Calculated properties

Calculations on Cd$_3$CoCl$_8$ (space group R-3m) with r²SCAN+U+rVV10 yield a magnetic moment of 0.00 μB/formula unit. Calculations on Co3NiAl4 (space group P3m1) with v2-sregTM (remark: another spin order may be lower) yield a magnetic moment of 4.44 μB/formula unit. Calculations on Mn3PdC (space group Pm-3m) with DFT-PBEsol (remark: not the ground state) yield a magnetic moment of 8.25 μB/formula unit. With DFT (r2SCAN), we obtain for spinel Cu$_2$GeO$_4$ a magnetic moment of 0.00 μB/formula unit. Calculations on ThPtPb (space group F-43m) with DFT (r2SCAN) yield a magnetic moment of 0.00 μB/formula unit. Calculations on RuBiO$_3$ (space group Pm-3m) with DFT-PBE (remark: another spin order may be lower) yield a magnetic moment of 1.09 μB/formula unit. With r²SCAN+rVV10, we obtain for Bi$_4$TeSe$_5$ (space group P-3m1) a magnetic moment of 0.00 μB/formula unit. Calculations on Ti$_8$TaW$_{11}$N$_{20}$ (space group P4mm) with DFT (r2SCAN) yield a magnetic moment of 0.00 μB/formula unit. Calculations on L12 Fe$_3$Ni (space group Pm-3m) with DFT (r2SCAN) yield a magnetic moment of 9.2 μB/formula unit. With DFT (r2SCAN), we obtain for BaMn2In2 (space group I4/mmm) a magnetic moment of 0.00 μB/formula unit. Calculations on MnCo$_4$Pd (space group P2/m) with DFT (r2SCAN) (remark: another spin order may be lower) yield a magnetic moment of 11.57 μB/formula unit. With DFT (r2SCAN), we obtain for ThCoSi (space group P4/nmm) a magnetic moment of 1.24 μB/formula unit. With DFT (r2SCAN), we obtain for W$_2$Tc$_5$Ge$_2$ (space group Cmcm) a magnetic moment of 0.00 μB/formula unit. With DFT (r2SCAN), we obtain for Ca$_5$Ni$_2$In (space group I4/mcm) a magnetic moment of 0.00 μB/formula unit. Calculations on wurtzite-derived Zn$_3$MoN$_4$ with r²SCANh yield a magnetic moment of 0.00 μB/formula unit. Calculations on NbTi$_2$ (space group Fd-3m) with DFT (r2SCAN) (remark: doubtful: two programs disagree under PBEsol; another spin order may be lower) yield a magnetic moment of 2.16 μB/formula unit. Calculations on CdMnS$_2$ (space group Pna2$_1$) with DFT (r2SCAN) yield a magnetic moment of 0.00 μB/formula unit. Calculations on Hf$_2$O (space group Pnnm) with DFT (r2SCAN) yield a magnetic moment of 0.00 μB/formula unit. With DFT-PBEsol, we obtain for strontium manganese trioxide (SrMnO$_3$) (space group R-3c) (remark: not the ground state) a magnetic moment of 3.0 μB/formula unit. Calculations on Ni$_2$PtPd (space group Pmmm) with DFT-PBEsol yield a magnetic moment of 2.12 μB/formula unit. Calculations on NaSr$_5$Ni$_6$Ir$_2$Zn$_2$Si$_2$ (space group P-3m1) with r²SCAN+rVV10 yield a magnetic moment of 0.00 μB/formula unit. With DFT-PBEsol, we obtain for H$_8$Fe$_3$P$_2$O$_{12}$ (space group P2$_1$/c) (remark: other calculations of this phase find no net moment) a magnetic moment of 12.0 μB/formula unit. With SCAN+rVV10, we obtain for Nb$_3$Fe$_8$Zn (space group P3m1) (remark: not the ground state) a magnetic moment of 12.91 μB/formula unit. With DFT (r2SCAN), we obtain for Ni$_5$Bi$_2$As$_4$ (space group P-3m1) a magnetic moment of 0.00 μB/formula unit. With r²SCAN+rVV10, we obtain for Li$_2$Tl$_2$NpTe$_4$ (space group C2/m) a magnetic moment of 0.00 μB/formula unit. Calculations on Li5Fe3O8 (space group P2/m) with r²SCAN+U (remark: the magnetic order is undecided) yield a magnetic moment of 13.00 μB/formula unit. With DFT (r2SCAN), we obtain for WFe$_4$Al$_3$ (space group I4/mmm) a magnetic moment of 0.00 μB/formula unit. With HSE06+D3, we obtain for MnTiTe$_2$ (space group Pbcn) a magnetic moment of 0.00 μB/formula unit. With DFT (r2SCAN), we obtain for NaSc6N2 (space group P-3m1) (remark: the magnetic order is undecided) a magnetic moment of 1.47 μB/formula unit. Calculations on Cs$_2$Rb$_6$K$_6$Si$_4$Te$_3$F$_{24}$ (space group I-4m2) with DFT (r2SCAN) yield a magnetic moment of 0.00 μB/formula unit. With hybrid DFT (HSE06), we obtain for AgCuTa$_2$O$_6$ (space group C2/m) a magnetic moment of 0.00 μB/formula unit. Calculations on MnFe6Co (space group R-3m) with DFT (r2SCAN) yield a magnetic moment of 21.43 μB/formula unit.